At the r²SCAN level, La2Y2Ru (C2/m) shows a calculated bandgap energy of 0.00 eV.
According to r²SCAN, Hg substituting for Zn (site 2 of 3) in Sr2Zn4In3Ge (C222) (1 in 12) has a unit cell dimension a of 6.367 Å, a cell length b of 6.452 Å, a cell parameter along the c axis of 11.40 Å, an average distance from the dopant site to its 4 nearest neighbors of 2.836 Å and an atomic volume change ΔΩ/Ω_0 of 1.229 %.
According to GGA-PBEsol, MnPd2Ni6 (C2/m) has a total magnetic moment per atom of 0.88 μB per atom.
According to HSE, Mg4SnSe5 (Imm2) has a formation energy per atom of -1.14 eV per atom.
According to HSE, C14H13NO6 (P-1) has a calculated E_g (direct) of 2.48 eV and a calculated electronic band gap E_g with SOC included of 2.45 eV.
At the GGA-PBEsol level, FeNiAs (P-62m) (spins 120° order) shows an average distance from each atom to its closest neighbor of 2.313 Å.
At the r²SCAN+rVV10 level, a fcc Ag(100)/cubic K2SiF6(111) stack, lattice match 2 shows a shortest nearest-neighbor distance across the interface of 3.00 Å and a potential step due to the interface dipole of 0.931 eV.
At the r²SCAN level, Mg2RuIr5B2 (P4/mbm) shows a 4d-projected electron count per Ru site in the occupied bands of 7.0, a mean energy of the filled ruthenium 4d states measured from the Fermi level of -3.67 eV, a 5d-projected electron count per Ir site in the occupied bands of 8.0, a mean energy of the filled iridium 5d states measured from the Fermi level of -3.62 eV, a 2p-projected electron count per B site in the occupied bands of 2.7 and a mean energy of the filled boron 2p states measured from the Fermi level of -5.65 eV.
According to r²SCAN, YScO2(O2) (Cm) has a modulus of rigidity (G) of 75 GPa and an elastic modulus of 196 GPa.
According to optB88-vdW, a neutral Au-on-In antisite (site 4 of 4) in Au7AgIn6Sn2 (Pmm2) (32-atom cell, from the pure elements) (remark: doubtful: it includes the strain energy of another functional's geometry) has a formation energy of 0.58 eV.
At the r²SCAN+rVV10 level, RbGaThBr6 (P-31c) shows an average Bader volume of Rb of 29.6 Å^3, an average Bader volume of Ga of 24.0 Å^3, an average Bader volume of Th of 21.4 Å^3 and an average Bader volume of Br of 44.0 Å^3.
According to GGA-PBEsol, a (0 0 1) slab of TlFeBr4 (Pnna) (15.2 Å thin film) (remark: not the ground state) has a maximum local spin moment of 3.640 μ_B.
At the DFT-LDA level, MnS2 (R-3m) shows a density of states within about 0.2 eV of the Fermi energy of 0.391 states/eV per atom, an average electron speed at the Fermi level of 2.713 10⁵ m/s, a near-E_F spin polarization of -18.56 % and a maximum local spin moment of 2.910 μ_B. In the lab, MnS2 (pyrite, Pa-3) shows an ordered moment of 5 μB (for Mn).
According to MACE-MPA-0 (machine-learned potential), NbNiSn (F-43m) has a longitudinal wave speed c_L in a polycrystal of 5.702 km/s, a transverse sound velocity v_t of the polycrystalline aggregate of 3.057 km/s and a Debye temperature (elastic) of 388.5 K.
At the r²SCAN level, Sr2HfNbO6 (P4/mmm) shows a modulus of rigidity (G) of 95.0 GPa, an elastic modulus of 242 GPa, a lateral contraction ratio ν of 0.28, a ρ of 6.63 g/cm^3, a bulk modulus of 180 GPa and an A_U of 0.49.
According to r²SCAN with HSE06 band edges, CuGa2 on Si(110) (remark: this method failed its lab check) has an E_c − E_F at the interface of 0.71 eV and an E_F − E_v at the interface of 0.40 eV.